Calculated properties

When InGaTe2 (Pbca) is calculated with r2SCAN, the conventional cell volume is 1110 Å³ and the number of formula units Z is 8.
When Hf2ON2 (P2/c) is calculated with r2SCAN, the conventional cell volume (Z = 4) is 250.0 Å³.